1. BiInSr₂N (space group P4/mmm, #123): r2SCAN+rVV10 In–N nearest-neighbor distance 2.32 Å, Sr–N nearest-neighbor distance 2.64 Å, Sr–Bi nearest-neighbor distance 3.51 Å
2. Sn₃Pt₄ZrSr₂ (space group P-4m2, #115): r²SCAN Pt–Sn nearest-neighbor distance 2.64 Å, Zr–Pt nearest-neighbor distance 2.73 Å, Sr–Pt nearest-neighbor distance 3.46 Å
3. InYSr₂S₅ (space group Cmc2₁, #36): r²SCAN In–S nearest-neighbor distance 2.40 Å, Y–S nearest-neighbor distance 2.68 Å, Sr–S nearest-neighbor distance 2.98 Å
4. Mg₂CuCl₆ (space group C2/m, #12): r2SCAN+rVV10 Cu–Cl nearest-neighbor distance 2.30 Å, Mg–Cl nearest-neighbor distance 2.41 Å
5. Zr3Cu2Zn4 (space group Cccm): r²SCAN Cu–Zn nearest-neighbor distance 2.45 Å, closest Zn–Zn contact distance 2.45 Å, Zr–Cu nearest-neighbor distance 2.88 Å, Zr–Zn nearest-neighbor distance 2.89 Å
6. Al₃Y₃Si₂ (space group Cmcm, #63): r²SCAN Al–Si nearest-neighbor distance 2.43 Å, Y–Si nearest-neighbor distance 2.97 Å
7. Co₂WTi₃ (space group P4/mmm, #123): r²SCAN Ti–Co nearest-neighbor distance 2.60 Å, Ti–W nearest-neighbor distance 2.70 Å
8. CrBiS₃ (space group P2₁/m, #11): r2SCAN+rVV10 Cr–S nearest-neighbor distance 2.43 Å, Bi–S nearest-neighbor distance 2.61 Å